DFT results

r2SCAN predicts that BaMg2Si2O7 (C2/c) has a magnetic moment of 0.00 μB/formula unit.

MS2 gives MoRu7 (P-6m2) a magnetic moment of 0.00 μB/formula unit.

r2SCAN gives PtCu7 (Fm-3m) a magnetic moment of 0.00 μB/formula unit.

r2SCAN gives MnFe5PtNi (Amm2) (remark: another spin order may be lower) a magnetic moment of 19.20 μB/formula unit.

PBE gives Ru3SnB (Pm-3m) a magnetic moment of 0.00 μB/formula unit.

revPBE predicts that TiCoCu2 (Pmmm) has a magnetic moment of 0.41 μB/formula unit.

r2SCAN gives SrPd2Si2 (I4/mmm) a magnetic moment of 0.00 μB/formula unit.

r2SCAN+U gives Sr2YCu2CrO8 (P4/mmm) a magnetic moment of 0.00 μB/formula unit.